Simulation summary

tetragonal CdFrP in P4/nmm
functional: PBEsol
cell volume per atom: 30.0 Å³/atom

tetragonal GaLa₅Se₈ in I4̄
functional: r2SCAN+rVV10
elastic constant C11: 117 GPa
elastic constant C12: 31.3 GPa
elastic constant C13: 36.6 GPa
elastic constant C33: 123 GPa
elastic constant C44: 24.8 GPa
elastic constant C66: 22.9 GPa

monoclinic YSeO₃F in P2₁/m, p-type conduction
functional: HSE06 with spin–orbit coupling
(PF/τ)_max (300 K): 14 ×10¹⁰ W/(m K² s)
(PF/τ)_max (600 K): 31 ×10¹⁰ W/(m K² s)
(PF/τ)_max (900 K): 41 ×10¹⁰ W/(m K² s)

orthorhombic CaSr₄Ba in Amm2
functional: PBEsol
mean interatomic distance between strontium and its 12 nearest neighbouring atoms: 4.166 Å